When orthorhombic ClO2RaSb [No. 63] is calculated with r2SCAN with spin–orbit coupling, the valence spin splitting is 0.00 meV, the valence spin splitting coefficient α is 0.00 eV Å, the conduction spin splitting is 0.00 meV and the conduction spin splitting coefficient α is 0.00 eV Å. We ran r2SCAN with spin–orbit coupling on Na7Al(CO3)2(HCO3)2F4 [P-1] and found that its valence spin splitting is 0.00 meV, its valence spin splitting coefficient α is 0.00 eV Å, its conduction spin splitting is 0.00 meV and its conduction spin splitting coefficient α is 0.00 eV Å. We ran r2SCAN with spin–orbit coupling on monoclinic Br4SnYb [No. 10] and found that its valence spin splitting is 0.00 meV, its valence spin splitting coefficient α is 0.00 eV Å, its conduction spin splitting is 0.00 meV and its conduction spin splitting coefficient α is 0.00 eV Å. We ran r2SCAN with spin–orbit coupling on PbHgI2 [R3m] and found that its valence spin splitting is 0.00 meV, its conduction spin splitting is 0.00 meV and its conduction spin splitting coefficient α is 0.07 eV Å. We ran r2SCAN with spin–orbit coupling on orthorhombic Ba2CaN4W [No. 61] and found that its valence spin splitting is 0.00 meV, its valence spin splitting coefficient α is 0.00 eV Å, its conduction spin splitting is 0.00 meV and its conduction spin splitting coefficient α is 0.00 eV Å. We ran r2SCAN with spin–orbit coupling on LiN3·H2O [P63/mcm] and found that its valence spin splitting is 0.00 meV, its valence spin splitting coefficient α is 0.00 eV Å, its conduction spin splitting is 0.00 meV and its conduction spin splitting coefficient α is 0.00 eV Å. When monoclinic AgCdGaTe3 [No. 8] is calculated with r2SCAN with spin–orbit coupling, the valence spin splitting is 23 meV, the valence spin splitting coefficient α is 1.1 eV Å, the conduction spin splitting is 13 meV and the conduction spin splitting coefficient α is 1.2 eV Å. When CaIrO3-type aluminum oxide is calculated with r2SCAN with spin–orbit coupling, the valence spin splitting is 0.00 meV, the valence spin splitting coefficient α is 0.00 eV Å, the conduction spin splitting is 0.00 meV and the conduction spin splitting coefficient α is 0.00 eV Å. We ran r2SCAN with spin–orbit coupling on orthorhombic tungsten(VI) oxide [No. 60] and found that its valence spin splitting is 0.00 meV, its valence spin splitting coefficient α is 0.00 eV Å, its conduction spin splitting is 0.00 meV and its conduction spin splitting coefficient α is 0.00 eV Å. We ran r2SCAN with spin–orbit coupling on Re3S4Cl [P21/c] and found that its valence spin splitting is 0.00 meV, its valence spin splitting coefficient α is 0.00 eV Å, its conduction spin splitting is 0.00 meV and its conduction spin splitting coefficient α is 0.00 eV Å. We ran r2SCAN with spin–orbit coupling on monoclinic Br6CaTh [No. 12] and found that its valence spin splitting is 0.00 meV, its valence spin splitting coefficient α is 0.00 eV Å, its conduction spin splitting is 0.00 meV and its conduction spin splitting coefficient α is 0.00 eV Å. We ran r2SCAN with spin–orbit coupling on hexagonal S3SeW2 [No. 187] and found that its valence spin splitting is 420 meV and its conduction spin splitting is 3 meV.